DFT results

According to rVV10, CdP2 (space group P-3m1) has a unit cell volume (3 atoms) of 69.46 Å³.
According to PBE, ZrSi3C2Ge2 (space group P3m1) has a unit cell volume of 120.6 Å³ and a number of atoms in the cell of 8.
According to r2SCAN, Y2NiAl3 (space group P63/mmc) has a volume of the unit cell (Z = 2) of 225.4 Å³ and a volume per atom of 18.78 Å³.
At the MACE-MPA-0 (machine-learned potential) level, BaNbP2O8 (space group P-3m1) shows a unit cell volume of 185.1 Å³ and a number of formula units Z of 1.
At the r2SCAN+U level, Cs3V2Br7 (space group Cmmm) shows a unit cell volume of 853.4 Å³ and a number of formula units Z of 2.
According to MACE-MPA-0 (machine-learned potential), PdPtNi2Ge2 (space group P21/m) has a cell volume V (Z = 2) of 167.5 Å³.
At the r2SCAN level, Cu2Ni3Pd2 (space group Cm) shows a conventional cell volume of 170.6 Å³ and a number of atoms in the cell of 14.
At the r2SCAN+D3(BJ) level, S (space group Pnnm) shows a volume of the conventional unit cell of 614.0 Å³, a number of atoms in the cell of 24 and a volume per atom of 25.59 Å³.
At the HSE06 level, NaIF6 (space group R-3) shows a unit cell volume (hexagonal axes) of 472.1 Å³, a number of atoms in the cell of 24 and a volume per atom of 19.67 Å³.
According to PBEsol, LiNbCu4 (space group F-43m) has a conventional cell volume (24 atoms) of 309.8 Å³ and a volume per atom of 12.91 Å³.
According to HSE06, InGa2BN4 (space group R3m) has a cell volume V (hexagonal axes) of 263.0 Å³ and a number of atoms in the cell of 24.
According to r2SCAN, Ta6SnSi2 (space group I4/mcm) has a unit-cell volume (36 atoms) of 618.5 Å³ and a volume per atom of 17.18 Å³.
According to LDA, KNaH2 (space group P4/mmm) has a unit cell volume of 68.30 Å³, a number of atoms in the cell of 4 and a volume per atom of 17.07 Å³.
At the PW91 level, Mg8S7Se (space group P3m1) shows a conventional cell volume of 385.4 Å³ and a number of formula units Z of 1.
According to GFN1-xTB (tight binding), ZrSi2N4 (space group P21/m) has a volume of the unit cell (Z = 2) of 179.9 Å³.
At the PBEsol level, Zr3Nb2N5 (space group R-3m) shows a conventional cell volume (hexagonal axes, Z = 3) of 337.5 Å³.